First-principles data

Q: What does r²SCAN give for Y4Pd3Ga16 (space group P4/mmm)?
A: The ΔE_hull is 0.0 meV per atom, the E_coh is 3.83 eV atom⁻¹, the DOS at EF is 0.22 per eV per atom, the band-structure Sommerfeld coefficient γ_band is 12.0 mJ/(mol K²) and the mass density is 7.09 g/cm³.

Q: What does r²SCAN give for Sr2CuGe2Si (space group Fmmm)?
A: The ΔE_hull is 3 meV per atom, the E_coh is 3.91 eV atom⁻¹, the DOS at EF is 0.15 per eV per atom, the band-structure Sommerfeld coefficient γ_band is 2.10 mJ/(mol K²) and the mass density is 4.87 g/cm³.

Q: What does r²SCAN give for BaAg2Ge2 (space group I4/mmm)?
A: The ΔE_hull is 17 meV per atom, the E_coh is 3.47 eV atom⁻¹, the DOS at EF is 0.35 per eV per atom, the band-structure Sommerfeld coefficient γ_band is 4.10 mJ/(mol K²) and the mass density is 7.20 g/cm³.

Q: What does r²SCAN give for Hf3Ta3N (space group Fd-3m)?
A: The ΔE_hull is 103 meV per atom, the E_coh is 7.32 eV atom⁻¹, the DOS at EF is 0.89 per eV per atom, the band-structure Sommerfeld coefficient γ_band is 14.63 mJ/(mol K²), the mass density is 14.8 g/cm³ and the SOC-corrected formation energy is -0.501 eV atom⁻¹.

Task: estimate the r²SCAN result for Zr2IrAl8 (space group P4/mmm).
Answer: ΔE_hull 19 meV per atom, E_coh 4.92 eV atom⁻¹, DOS at EF 0.33 per eV per atom, band-structure Sommerfeld coefficient γ_band 8.6 mJ/(mol K²), mass density 5.23 g/cm³ and SOC-corrected formation energy -0.620 eV atom⁻¹

Task: estimate the r²SCAN result for Dy5Rh2O12 (space group C2/m).
Answer: ΔE_hull 0.0 meV per atom, DOS at EF 0.25 per eV per atom, band-structure Sommerfeld coefficient γ_band 11.2 mJ/(mol K²), mass density 8.12 g/cm³ and net magnetic moment excluding 4f moments 3 μB per formula unit

Q: What does r²SCAN give for Nb6CoAl2 (space group P-62m)?
A: The ΔE_hull is 93 meV per atom, the E_coh is 5.79 eV atom⁻¹, the DOS at EF is 0.65 per eV per atom, the band-structure Sommerfeld coefficient γ_band is 13.68 mJ/(mol K²) and the mass density is 7.33 g/cm³.

Task: estimate the r²SCAN result for YRh3Si2 (space group P6/mmm).
Answer: ΔE_hull 48 meV per atom, E_coh 6.05 eV atom⁻¹, DOS at EF 0.25 per eV per atom, band-structure Sommerfeld coefficient γ_band 3.54 mJ/(mol K²) and mass density 7.92 g/cm³

Task: estimate the r²SCAN result for Ti5FeRh4 (space group P4/mmm).
Answer: ΔE_hull 17 meV per atom, E_coh 5.68 eV atom⁻¹, DOS at EF 0.71 per eV per atom, band-structure Sommerfeld coefficient γ_band 16.7 mJ/(mol K²) and mass density 8.11 g/cm³

Task: estimate the r²SCAN result for ZrCoZn11 (space group C2/m).
Answer: ΔE_hull 42 meV per atom, E_coh 2.19 eV atom⁻¹, DOS at EF 0.32 per eV per atom, band-structure Sommerfeld coefficient γ_band 9.9 mJ/(mol K²) and mass density 7.79 g/cm³

Task: estimate the r²SCAN result for YCuZn3 (space group Cmcm).
Answer: ΔE_hull 54 meV per atom, E_coh 2.80 eV atom⁻¹, DOS at EF 0.51 per eV per atom, band-structure Sommerfeld coefficient γ_band 6.05 mJ/(mol K²) and mass density 6.74 g/cm³

Task: estimate the r²SCAN result for LaAu2Ge2 (space group P4/nmm).
Answer: ΔE_hull 0.0 meV per atom, E_coh 4.35 eV atom⁻¹, DOS at EF 0.31 per eV per atom, band-structure Sommerfeld coefficient γ_band 3.60 mJ/(mol K²), mass density 10.69 g/cm³ and SOC-corrected formation energy -0.668 eV atom⁻¹

Task: estimate the r²SCAN result for HfMn2Al10 (space group Cmcm).
Answer: ΔE_hull 60 meV per atom, E_coh 3.97 eV atom⁻¹, DOS at EF 0.48 per eV per atom, band-structure Sommerfeld coefficient γ_band 14.6 mJ/(mol K²), mass density 4.65 g/cm³ and SOC-corrected formation energy -0.217 eV atom⁻¹

Q: What does r²SCAN give for LaHfN2 (space group R-3m)?
A: The ΔE_hull is 0.0 meV per atom, the E_coh is 6.74 eV atom⁻¹, the DOS at EF is 0.27 per eV per atom, the band-structure Sommerfeld coefficient γ_band is 2.52 mJ/(mol K²), the mass density is 10.02 g/cm³ and the SOC-corrected formation energy is -1.774 eV atom⁻¹.

Task: estimate the r²SCAN result for Ti2MoSn (space group P4/mmm).
Answer: ΔE_hull 36 meV per atom, E_coh 4.90 eV atom⁻¹, DOS at EF 0.56 per eV per atom, band-structure Sommerfeld coefficient γ_band 5.28 mJ/(mol K²), mass density 7.47 g/cm³ and SOC-corrected formation energy -0.336 eV atom⁻¹

Q: What does r2SCAN+rVV10 give for ordered RuTe1.5Se0.5 (space group Pm)?
A: The ΔE_hull is 141 meV per atom, the E_coh is 4.24 eV atom⁻¹, the DOS at EF is 0.24 per eV per atom, the band-structure Sommerfeld coefficient γ_band is 1.74 mJ/(mol K²), the mass density is 7.96 g/cm³ and the SOC-corrected formation energy is -0.302 eV atom⁻¹.

Task: estimate the r²SCAN result for Ti2VPtN (space group P4/mmm).
Answer: ΔE_hull 0.0 meV per atom, E_coh 6.15 eV atom⁻¹, DOS at EF 0.29 per eV per atom, band-structure Sommerfeld coefficient γ_band 3.45 mJ/(mol K²), mass density 8.96 g/cm³ and SOC-corrected formation energy -1.248 eV atom⁻¹

Q: What does r2SCAN+rVV10 give for LaSnS (space group P4/nmm)?
A: The ΔE_hull is 18 meV per atom, the E_coh is 5.26 eV atom⁻¹, the DOS at EF is 0.47 per eV per atom, the band-structure Sommerfeld coefficient γ_band is 3.36 mJ/(mol K²), the mass density is 6.05 g/cm³ and the SOC-corrected formation energy is -1.667 eV atom⁻¹.

Q: What does r²SCAN give for NbCoRu2 (space group Amm2)?
A: The ΔE_hull is 112 meV per atom, the E_coh is 6.02 eV atom⁻¹, the DOS at EF is 1.12 per eV per atom, the band-structure Sommerfeld coefficient γ_band is 10.60 mJ/(mol K²) and the mass density is 10.56 g/cm³.

Q: What does r²SCAN give for La2CuAl6Si4 (space group R-3m)?
A: The ΔE_hull is 3 meV per atom, the E_coh is 4.41 eV atom⁻¹, the DOS at EF is 0.24 per eV per atom, the band-structure Sommerfeld coefficient γ_band is 7.4 mJ/(mol K²) and the mass density is 3.87 g/cm³.

Q: What does r²SCAN give for Zr4W2C3P3 (space group C2/c)?
A: The ΔE_hull is 95 meV per atom, the E_coh is 6.88 eV atom⁻¹, the DOS at EF is 0.27 per eV per atom, the band-structure Sommerfeld coefficient γ_band is 7.7 mJ/(mol K²), the mass density is 8.23 g/cm³ and the SOC-corrected formation energy is -0.900 eV atom⁻¹.

Task: estimate the r²SCAN result for Nb8Ni (space group I4/mmm).
Answer: ΔE_hull 38 meV per atom, E_coh 6.25 eV atom⁻¹, DOS at EF 0.89 per eV per atom, band-structure Sommerfeld coefficient γ_band 18.90 mJ/(mol K²) and mass density 8.60 g/cm³

Q: What does r²SCAN give for ordered LaPt2Sn0.5Ge1.5 (space group P-4m2)?
A: The ΔE_hull is 35 meV per atom, the E_coh is 5.54 eV atom⁻¹, the DOS at EF is 0.60 per eV per atom, the band-structure Sommerfeld coefficient γ_band is 7.05 mJ/(mol K²), the mass density is 11.42 g/cm³ and the SOC-corrected formation energy is -0.978 eV atom⁻¹.

Q: What does r²SCAN give for Y2MnNi3As4 (space group P-4m2)?
A: The ΔE_hull is 113 meV per atom, the E_coh is 4.51 eV atom⁻¹, the DOS at EF is 0.37 per eV per atom, the band-structure Sommerfeld coefficient γ_band is 8.6 mJ/(mol K²) and the mass density is 7.13 g/cm³.

Q: What does r²SCAN give for MnNi9In2 (space group P4/mmm)?
A: The ΔE_hull is 57 meV per atom, the E_coh is 4.24 eV atom⁻¹, the DOS at EF is 0.64 per eV per atom, the band-structure Sommerfeld coefficient γ_band is 18.2 mJ/(mol K²) and the mass density is 9.26 g/cm³.

Task: estimate the r²SCAN result for Cr2IrB2 (space group Cmcm).
Answer: ΔE_hull 2 meV per atom, E_coh 5.67 eV atom⁻¹, DOS at EF 0.38 per eV per atom, band-structure Sommerfeld coefficient γ_band 4.50 mJ/(mol K²), mass density 10.61 g/cm³ and SOC-corrected formation energy -0.370 eV atom⁻¹

Task: estimate the r²SCAN result for Sc4Ga2O (space group P2_1/m).
Answer: ΔE_hull 83 meV per atom, E_coh 4.82 eV atom⁻¹, DOS at EF 0.31 per eV per atom, band-structure Sommerfeld coefficient γ_band 5.11 mJ/(mol K²) and mass density 4.11 g/cm³

Q: What does r2SCAN+U+rVV10 give for Cu2FeBr6 (space group C2/c)?
A: The ΔE_hull is 84 meV per atom, the DOS at EF is 0.27 per eV per atom, the band-structure Sommerfeld coefficient γ_band is 5.76 mJ/(mol K²) and the mass density is 4.41 g/cm³.

Task: estimate the r²SCAN result for Rh2InGa (space group P4/mmm).
Answer: ΔE_hull 69 meV per atom, E_coh 4.59 eV atom⁻¹, DOS at EF 0.33 per eV per atom, band-structure Sommerfeld coefficient γ_band 3.12 mJ/(mol K²) and mass density 10.75 g/cm³

Q: What does r²SCAN give for Pd6AgAu2 (space group C2/m)?
A: The ΔE_hull is 7 meV per atom, the E_coh is 3.88 eV atom⁻¹, the DOS at EF is 0.98 per eV per atom, the band-structure Sommerfeld coefficient γ_band is 20.79 mJ/(mol K²), the mass density is 13.39 g/cm³ and the SOC-corrected formation energy is -0.070 eV atom⁻¹.

Q: What does r2SCAN+rVV10 give for germanium monosulfide (GeS) (space group Amm2)?
A: The ΔE_hull is 115 meV per atom, the E_coh is 3.75 eV atom⁻¹, the DOS at EF is 0.05 per eV per atom, the band-structure Sommerfeld coefficient γ_band is 0.24 mJ/(mol K²) and the mass density is 4.07 g/cm³.
Measurements on GeS (Pnma) find a cohesive energy of 715 kJ/mol (heats of formation). Measurements on GeS (amorphous) find a density of 3.31 g/cm³ (freshly precipitated powder).

Q: What does r²SCAN give for NbCoGa5 (space group P4/mmm)?
A: The ΔE_hull is 76 meV per atom, the E_coh is 3.83 eV atom⁻¹, the DOS at EF is 0.42 per eV per atom, the band-structure Sommerfeld coefficient γ_band is 6.93 mJ/(mol K²) and the mass density is 7.83 g/cm³.